Calculated properties

[r²SCAN] LaPdAgIn (R3m, No. 160): ρ × λ (worst axis) = 23.6 ×10⁻¹⁶ Ω m²
[r2SCAN+SOC] Ca8As5Se (I-4), Si substituting for As (site 1 of 2), 1 in 10: electronic density of states near the Fermi level (within about 0.4 eV) = 0.367 states/eV per atom
[r²SCAN] Eu2O3 (C2/m, No. 12): C44 = 34.7 GPa, C55 = 54.0 GPa, C66 = 86.4 GPa, C15 = 16.7 GPa, C25 = 17.9 GPa, C35 = -4.2 GPa
[a dielectric-dependent hybrid + spin-orbit coupling] YAl0.5In0.5O3/Sr0.5Pb0.5TiO3 heterojunction, (001) orientation, at the in-plane lattice constant of SrTiO3: barrier height for holes going from the first layer to the second layer = -1.421 eV, computed band gap of the first layer = 6.376 eV, computed band gap of the second layer = 2.535 eV
[HSE] EuB6 (Pm-3m, No. 221): bulk modulus K = 155 GPa; vs experiment: bulk modulus 167 GPa (single crystal, 200 K, ultrasonic)
[r²SCAN] CoPd3Al6 (P3m1) (remark: metallic, and in good metals electrons carry most of the heat): bulk/shear modulus ratio = 1.94, longitudinal elastic wave velocity (v_l) = 6.42 km/s, shear sound velocity = 3.55 km/s, average sound velocity = 3.96 km/s, Debye temperature = 475 K, amorphous limit of the lattice thermal conductivity = 1.2 W/(m K)
[r²SCAN] HgZn4S4Se (Cm): lattice constant a = 6.769 angstrom, unit-cell edge length b = 3.908 angstrom, unit cell dimension c = 16.31 angstrom
[r²SCAN] Y3IrPd2Al3 (P-62m, No. 189): Y 4d projected DOS at the Fermi level (states/eV per Y atom) = 0.68, Ir 5d projected DOS at the Fermi level (states/eV per Ir atom) = 0.34, Pd 4d projected DOS at the Fermi level (states/eV per Pd atom) = 0.12, Al 3p projected DOS at the Fermi level (states/eV per Al atom) = 0.47
[r²SCAN] IrPt2Ga8 (C2/m, No. 12): bulk modulus K = 113 GPa
[r²SCAN] Sr2CuZn2Sb3 (P63/mmc, No. 194), P = 1 GPa: computed E_gap = 0.00 eV
[GGA-PBEsol] ZrAl3-type Pd3In, +1% uniaxial strain parallel to [001]: volume = 15.6 A^3/atom
[r²SCAN] Sc3RuGa3Si2 (P-62m, No. 189): λ_dip (reflectance) = 600 nm, reflectance at the dip = 46 %